Calculated properties

According to r2SCAN meta-GGA, tetragonal LaIr2Ge2 (lanthanum iridium germanide) (I4/mmm) has a mean interband ε2 from 800 to 2500 nm of 19.
According to r2SCAN meta-GGA, Y5Ge2Bi (I4/mcm) has a volume of 26.8 Å³/atom.